DFT results

- TlMgNpCl6 in P-31c, trigonal: r2SCAN+rVV10 ΔE_hull 87 meV atom⁻¹, cohesive energy (E_coh) 3.95 eV per atom, crystallographic density Dx 4.16 g cm⁻³, formation energy with SOC -2.019 eV per atom
- MgZnS2 in Pmc21: DFT (r2SCAN) ΔE_hull 26 meV atom⁻¹, cohesive energy (E_coh) 3.58 eV per atom, crystallographic density Dx 3.02 g cm⁻³